Compound	Symmetry	Method	Result
MgHg2Te3	Cc	WC	cell volume V (Z = 4) 841.5 Å³
ZrSnGe2O8	Cmmm	SevenNet-0 (machine-learned potential)	unit cell volume 271.8 Å³; number of atoms in the cell 24